Simulation summary

Zn<sub>2</sub>ScSbO<sub>6</sub> (R3)
functional: DFT-r2SCAN
distance to the next valence band: 0.00 eV

KBe<sub>2</sub>(BO<sub>3</sub>)F<sub>2</sub> (R-3c)
functional: DFT-r2SCAN
distance to the next valence band: 0.00 eV

CaMgSe<sub>2</sub> (R3m)
functional: DFT-r2SCAN
distance to the next valence band: 0.18 eV

Zn<sub>3</sub>O(SO<sub>4</sub>)<sub>2</sub> (P2<sub>1</sub>/m)
functional: DFT-r2SCAN
distance to the next valence band: 0.32 eV

Ag<sub>5</sub>GaCl<sub>8</sub> (I-4)
functional: r2SCAN+rVV10
distance to the next valence band: 0.44 eV

half-Heusler LiZnAs (F-43m)
functional: DFT-r2SCAN
distance to the next valence band: 0.00 eV

RbAcS<sub>2</sub> (R-3m)
functional: r2SCAN+rVV10
distance to the next valence band: 0.00 eV

Pb<sub>5</sub>SeS<sub>4</sub> (I4/mmm)
functional: r2SCAN+rVV10
distance to the next valence band: 0.20 eV

C<sub>10</sub>H<sub>28</sub>Cl<sub>4</sub>P<sub>4</sub>Si (P-1)
functional: r2SCAN+rVV10
distance to the next valence band: 0.06 eV

Cs<sub>2</sub>Mg<sub>3</sub>GeAs<sub>4</sub> (C222)
functional: r2SCAN+rVV10
distance to the next valence band: 0.00 eV

Mg<sub>3</sub>Nb<sub>6</sub>O<sub>11</sub> (P-3m1)
functional: DFT-r2SCAN
distance to the next valence band: 0.00 eV

Cs<sub>2</sub>W<sub>3</sub>O<sub>9</sub>(TeO<sub>3</sub>) (P6<sub>3</sub>)
functional: DFT-r2SCAN
distance to the next valence band: 0.00 eV

SrCaAsCl (R3m)
functional: r2SCAN+rVV10
distance to the next valence band: 0.00 eV

HoErAg<sub>2</sub>Se<sub>4</sub> (Cmm2)
functional: DFT-r2SCAN
distance to the next valence band: 0.39 eV

C<sub>10</sub>H<sub>10</sub>N<sub>2</sub>NiS<sub>8</sub> (P2<sub>1</sub>/c)
functional: r2SCAN+rVV10
distance to the next valence band: 0.24 eV

K2Sr3I8 (C2/m)
functional: r2SCAN+rVV10
distance to the next valence band: 0.00 eV

SrPb<sub>2</sub>CdCl<sub>8</sub> (P2/m)
functional: r2SCAN+rVV10
distance to the next valence band: 0.23 eV

Cs<sub>2</sub>NdTbS<sub>4</sub> (P-3m1)
functional: r2SCAN+rVV10
distance to the next valence band: 0.00 eV

WO<sub>3</sub> (Pbcm)
functional: DFT-r2SCAN
distance to the next valence band: 0.04 eV

KSr4(BO3)3 (Ama2)
functional: DFT-r2SCAN
distance to the next valence band: 0.00 eV

AgAuO<sub>2</sub> (C2/m)
functional: r2SCAN+rVV10
distance to the next valence band: 0.37 eV

Ag6Se2ClF (R3)
functional: DFT-r2SCAN
distance to the next valence band: 0.22 eV

BaCaAs<sub>2</sub> (P-6m2)
functional: r2SCAN+rVV10
distance to the next valence band: 0.00 eV

C<sub>12</sub>H<sub>30</sub>I<sub>4</sub>N<sub>2</sub> (C2/m)
functional: r2SCAN+rVV10
distance to the next valence band: 0.00 eV

SrTa<sub>2</sub>O<sub>6</sub> (P4/mmm)
functional: DFT-r2SCAN
distance to the next valence band: 0.00 eV

C<sub>16</sub>H<sub>14</sub>BN<sub>6</sub>Tl (P2<sub>1</sub>)
functional: r2SCAN+rVV10
distance to the next valence band: 0.00 eV

CaAs2O6 (P-31m)
functional: DFT-r2SCAN
distance to the next valence band: 0.01 eV

BeTe (P-3m1)
functional: r2SCAN+rVV10
distance to the next valence band: 0.00 eV

BaSr<sub>2</sub>S<sub>3</sub> (Immm)
functional: r2SCAN+rVV10
distance to the next valence band: 0.00 eV

C4H9O3ReS (P212121)
functional: r2SCAN+rVV10
distance to the next valence band: 0.00 eV

K4IBr3 (Pm-3m)
functional: r2SCAN+rVV10
distance to the next valence band: 0.00 eV

Cs<sub>3</sub>TlZn<sub>2</sub>Br<sub>8</sub> (P-3m1)
functional: r2SCAN+rVV10
distance to the next valence band: 0.46 eV